Calculated properties

We ran DFT-r2SCAN on HoScNi (Pnma) and found that its unit-cell volume is 246.4 Å³ and its number of atoms in the cell is 12. When C54 TiGe2 is calculated with DFT-r2SCAN, the unit-cell volume (Z = 8) is 380.0 Å³. We ran DFT-PBEsol on Hf3ZrV4Ge4 (I4mm) and found that its unit-cell volume is 387.7 Å³, its number of formula units Z is 2 and its volume per atom is 16.16 Å³. We ran DFT-r2SCAN on GdYPt2Ga4 (Amm2) and found that its volume of the unit cell (16 atoms) is 295.5 Å³.